cubic CoFeInV [F4̄3m, cubic]
functional: r²SCAN
remark: not the ground state; doubtful
lowest optical phonon at the zone centre (negative if imaginary): 163.6 cm⁻¹

chalcopyrite P₂SiZn [I4̄2d, tetragonal], pressure: 5 GPa
functional: PBEsol
lowest optical phonon at the zone centre (negative if imaginary): 93.05 cm⁻¹

tetragonal CuScSe₂ [I4̄2d, tetragonal]
functional: PBEsol
lowest optical phonon at the zone centre (negative if imaginary): 41.25 cm⁻¹

cubic HfMgPtZn [F4̄3m, cubic], biaxially strained by +1.5% in the (001) plane
functional: MACE-MPA-0 (machine-learned potential)
lowest optical phonon at the zone centre (negative if imaginary): 84.18 cm⁻¹

ScPdCuGe2 [I-4m2]
functional: r²SCAN
lowest optical phonon at the zone centre (negative if imaginary): 91.50 cm⁻¹

orthorhombic CaLaNi₂Si₄ [Amm2, orthorhombic], biaxially strained by +2% in the (100) plane
functional: PBEsol
lowest optical phonon at the zone centre (negative if imaginary): 110.0 cm⁻¹

tetragonal Hf₂O₇Pb₃ [I4/mmm, tetragonal]
functional: PBEsol
lowest optical phonon at the zone centre (negative if imaginary): -102.9 cm⁻¹
mean electronic relative permittivity: 7.057
long-wavelength refractive index (mean over directions): 2.656
birefringence (extraordinary less ordinary index): 0.002

monoclinic HKS [P2₁/m, monoclinic]
functional: PBEsol
lowest optical phonon at the zone centre (negative if imaginary): 47.62 cm⁻¹
mean electronic relative permittivity: 2.976
long-wavelength refractive index (mean over directions): 1.725

monoclinic HfO₈P₂Sr [C2/m, monoclinic]
functional: PBEsol
lowest optical phonon at the zone centre (negative if imaginary): -38.16 cm⁻¹
mean electronic relative permittivity: 3.033
long-wavelength refractive index (mean over directions): 1.742

tetragonal Ca₂CuF₂O₂ [I4/mmm, tetragonal]
functional: vdW-DF2
lowest optical phonon at the zone centre (negative if imaginary): -123.3 cm⁻¹

tetragonal BiLiOSe [P4/nmm, tetragonal], -2.25% equibiaxial strain in (001), other strain components zero
functional: PBEsol
lowest optical phonon at the zone centre (negative if imaginary): 69.99 cm⁻¹
mean electronic relative permittivity: 8.764
long-wavelength refractive index (mean over directions): 2.960
birefringence (extraordinary less ordinary index): -0.322

hexagonal AuGeY [P6₃mc, hexagonal]
functional: MACE-MPA-0 (machine-learned potential)
lowest optical phonon at the zone centre (negative if imaginary): 74.53 cm⁻¹

tetragonal Se₃Sr₄Te [I4/mmm, tetragonal]
functional: PBEsol
lowest optical phonon at the zone centre (negative if imaginary): 57.68 cm⁻¹
mean electronic relative permittivity: 5.617
long-wavelength refractive index (mean over directions): 2.370
birefringence (extraordinary less ordinary index): -0.001

ScAl5N6 [P-4m2], +0.8% biaxial strain in the (110) plane
functional: PBEsol
lowest optical phonon at the zone centre (negative if imaginary): 119.5 cm⁻¹
mean lattice thermal conductivity at 300 K: 98.53 W/(m K)
lattice thermal conductivity across the c axis at 300 K: 125.6 W/(m K)
lattice thermal conductivity along the c axis at 300 K: 44.36 W/(m K)
mean lattice thermal conductivity at 300 K with a single isotope of each element: 98.62 W/(m K)

rhombohedral H₆PdPt [R3̄, rhombohedral], biaxially strained by +1.6% in the (101̄0) plane
functional: PBEsol
lowest optical phonon at the zone centre (negative if imaginary): 102.5 cm⁻¹

1T-Te₂V
functional: HSE06+D3(BJ)
lowest optical phonon at the zone centre (negative if imaginary): 105.9 cm⁻¹

tetragonal AgPt₂SnSr [I4̄m2, tetragonal]
functional: PBEsol
lowest optical phonon at the zone centre (negative if imaginary): 66.96 cm⁻¹
resistivity from phonons at 300 K (in the basal plane): 17.16 μΩ cm
resistivity from phonons at 300 K (along c): 17.84 μΩ cm
electron-phonon coupling constant λ: 0.389
electrons' mean free path at 300 K: 8.583 nm

trigonal As₂Be₂Mg [P3̄m1, trigonal]
functional: r²SCAN
lowest optical phonon at the zone centre (negative if imaginary): 104.5 cm⁻¹
mean lattice thermal conductivity at 300 K: 12.22 W/(m K)
lattice thermal conductivity across the c axis at 300 K: 13.96 W/(m K)
lattice thermal conductivity along the c axis at 300 K: 8.737 W/(m K)
mean lattice thermal conductivity at 300 K with a single isotope of each element: 12.36 W/(m K)

orthorhombic Hg₂MgSe₂Te [Imm2, orthorhombic]
functional: vdW-DF-cx
lowest optical phonon at the zone centre (negative if imaginary): 28.97 cm⁻¹

rhombohedral Al₄Ga₃InSb₈ [R3m, rhombohedral]
functional: PBEsol
lowest optical phonon at the zone centre (negative if imaginary): 22.61 cm⁻¹

trigonal Se₄TiZr [P3̄m1, trigonal]
functional: HSE06+D3(BJ)
lowest optical phonon at the zone centre (negative if imaginary): 37.35 cm⁻¹

trigonal BaBiO₆Pt [P312, trigonal], uniaxial strain ∥ [112̄0]: +0.5%
functional: PBEsol
lowest optical phonon at the zone centre (negative if imaginary): 89.35 cm⁻¹

tetragonal Ga₂InP₃ [I4̄m2, tetragonal]
functional: r²SCAN
lowest optical phonon at the zone centre (negative if imaginary): 71.83 cm⁻¹
mean lattice thermal conductivity at 300 K: 51.44 W/(m K)
lattice thermal conductivity across the c axis at 300 K: 58.03 W/(m K)
mean lattice thermal conductivity at 300 K with a single isotope of each element: 53.76 W/(m K)

Si2SnGe [Cc]
functional: PBEsol
lowest optical phonon at the zone centre (negative if imaginary): 68.62 cm⁻¹